Simulation summary

antiperovskite Mn3ZnN (Pm-3m) was studied in r²SCAN, where its isochoric molar heat capacity at 50 K equals 21.0 J/(mol K), its isochoric molar heat capacity at 100 K equals 59.0 J/(mol K), its isochoric molar heat capacity at 200 K equals 92.5 J/(mol K), its isochoric molar heat capacity at 298 K equals 106.5 J/(mol K), its isochoric molar heat capacity at 600 K equals 119.0 J/(mol K) and its isochoric molar heat capacity at 1000 K equals 122.5 J/(mol K).
Within r2SCAN+U, CrSbO$_{4}$ (chromium antimonate) (Cmmm, orthorhombic) is found to have an isochoric molar heat capacity at 50 K of 7.8 J/(mol K), an isochoric molar heat capacity at 100 K of 32.4 J/(mol K), an isochoric molar heat capacity at 200 K of 78.0 J/(mol K), an isochoric molar heat capacity at 298 K of 105.6 J/(mol K), an isochoric molar heat capacity at 600 K of 135.6 J/(mol K) and an isochoric molar heat capacity at 1000 K of 144.0 J/(mol K).